Calculated properties

Sc4MgRhIr2 in R-3m; r2SCAN; width of the hyperbolic region: 0.00 eV; mean interband ε″ (800–2500 nm): 35
Ca5TeSe4 (110) surface in I4/m, terminated by half a layer of CaTe over CaSe; r2SCAN+rVV10; directionally averaged tensile surface stress: 0.8 N/m
La2CoRu2 in Immm; r2SCAN; magnetic moment: 0.6 μB/atom
YCo2SiP in I4mm; r2SCAN; reflectance at 450 nm: 38 %; reflectance at 550 nm: 38 %; reflectance at 633 nm: 38 %; reflectance at 650 nm: 40 %
Zr2SiSe in Cmcm; r2SCAN; volume: 19 Å3/atom
Y2BiSbO8 in Cmmm; HSE06; computed minimum vertical band gap: 2.115 eV
Ba3ZrTi2O9 in P-3m1; r2SCAN; average Bader charge of Ba: 1.57 e; average Bader charge of Zr: 2.61 e; average Bader charge of Ti: 2.34 e; average Bader charge of O: -1.33 e
Sr6N2Te3 in I4/mmm, temperature: 300 K; r2SCAN+rVV10; median mean free path of heat carriers: 9.5 nm; κ-weighted median phonon speed: 1.9 km s⁻¹; median relaxation time τ of the heat carriers: 6.2 ps
TlCaTeI in R3m; r2SCAN+rVV10; formation energy relative to the convex hull: 34 meV/atom; atomization energy per atom: 3.42 eV atom⁻¹; ρ_calc: 5.57 g cm⁻³; formation energy E_f calculated with spin–orbit coupling (SOC): -1.252 eV atom⁻¹
ScOsB2 in Pnma; r2SCAN; mean interband ε″ (800–2500 nm): 25
cubic LiZnSb; r2SCANh; volume: 21 Å3/atom
C15H11NO4 in P-1; r2SCAN+rVV10; EFG V_zz (N): 2.58 ×10²¹ V/m²; quadrupole asymmetry parameter for nitrogen: 0.17; magnitude of the N quadrupole coupling constant: 1.28 MHz; highest N NQR frequency: 1.01 MHz
La2Pt6P3 in I41/amd; r2SCAN; CIE L*: 72; colour parameter a*: 4; b* value: 3; chroma in the CIE L*a*b* colour space: 5
Ba7SiN6 in Pbcn; r2SCAN; formation energy relative to the convex hull: 43 meV/atom; atomization energy per atom: 4.20 eV atom⁻¹; ρ_calc: 5.91 g cm⁻³
Sr5Cu2Zn in I4/mcm; r2SCAN; volume: 34 Å3/atom
CuNi3O6 in Cmmm; r2SCAN+U; mean Cu Bader volume: 8.8 Å3; mean Ni Bader volume: 7.9 Å3; mean O Bader volume: 9.9 Å3
W7Cr in R-3m; r2SCAN; average Bader charge of W: -0.06 e; average Bader charge of Cr: 0.39 e
MoMnP in Pnma; r2SCAN; formation energy per atom: -0.5 eV atom⁻¹
Bi7Ta3O18 in P1; r2SCAN; elastic constant C45: 2.1 GPa; elastic constant C46: 11.8 GPa; elastic constant C56: 0.8 GPa
MgSnTe2 in R-3m; r2SCAN+rVV10; ε″ (interband, 3 eV): 33; ε″ (interband, 5 eV): 5.8
Au3In2Bi in Cmcm; r2SCAN; volume: 24 Å3/atom
NdAsO4 in P21/c; r2SCAN; incompressibility: 115 GPa
CaLaPt2 in Amm2; r2SCAN; incompressibility: 80 GPa
ZrSn2O6 in P-31m; r2SCAN; G: 102 GPa; Young's modulus: 261 GPa